First-principles data

1. AlF3 (space group No. 221): r²SCAN+D3(BJ)-ATM static relative permittivity 4.6; vs experimental value: AlF3 (R-3c): static permittivity = 6